When VTe4I (space group P-1) is calculated with r²SCAN+rVV10, the average QTAIM charge of V is 1.11 e, the average QTAIM charge of Te is -0.17 e and the average QTAIM charge of I is -0.44 e.

We ran r²SCAN with spin–orbit coupling on Ca2Zn2As3 (space group C2/m) (remark: The undoped crystal's own electrons and holes change the coefficient by 10 μV/K or more up to 10¹⁸ per cm³ at 600 K and up to 10¹⁹ at 900 K, and the second set's often at heavier doping and lower temperature too. Those values hang on the gap, and on giving electrons and holes the same relaxation time. r2SCAN usually makes a gap too narrow. HSE06 gives these bands a gap of 0.80 eV) and found that its thermoelectric power of the undoped crystal at room temperature is -71 μV K⁻¹, its thermoelectric power of the undoped crystal at 600 K is 19 μV K⁻¹ and its thermoelectric power of the undoped crystal at 900 K is 59 μV K⁻¹.

When Pb3Nb2TiO9 (space group P-3m1) is calculated with DFT (PBEsol), the C33 is 236.8 GPa, the C44 is 82.65 GPa, the Hill-averaged Poisson ratio is 0.363, the aggregate compressional wave velocity VP is 5.525 km s⁻¹, the aggregate shear-wave velocity VS is 2.559 km s⁻¹ and the θD from the mean sound velocity is 366.8 K.

We ran DFT (r2SCAN) on CrSi (space group P2_13) ([110] axis strained uniaxially by -1.5%) and found that its DOS within ~0.2 eV of EF is 0.965 states/eV per atom, its energy relative to the unstrained structure is 2.912 meV atom⁻¹ and its applied uniaxial stress (σ > 0 for tension) is -5.266 GPa.